Simulation summary

According to r²SCAN, Y₃Fe₂Ge₄ in C2/m has an average net Bader charge per Y atom of 1.63 e, an average net Bader charge per Fe atom of -0.10 e and an average net Bader charge per Ge atom of -1.17 e.
At the PBEsol level, Ca₂Rh₃Zn in R3̄m shows a DOS near EF (about ±0.2 eV) of 0.887 states/eV per atom, a Hill-averaged shear modulus GH of 45.32 GPa, an isotropic Young's modulus in the Voigt–Reuss–Hill (VRH) scheme of 120.6 GPa, a single-crystal elastic constant C11 of 192.4 GPa, a single-crystal elastic constant C12 of 101.6 GPa and a single-crystal elastic constant C13 of 70.65 GPa.
At the r2SCAN+rVV10 level, the tetragonal Ni₃P(110)/rhombohedral RbHoS₂(101̄4) interface (remark: this method failed a lab check: work of separation) shows a W_sep of 0.96 J m⁻².
According to HSE06+SOC, alpha-SnO in P4/nmm has an intrinsic thermopower at room temperature of -331 μV/K, an intrinsic thermopower at 600 K of -184 μV/K and an intrinsic thermopower at 900 K of -138 μV/K.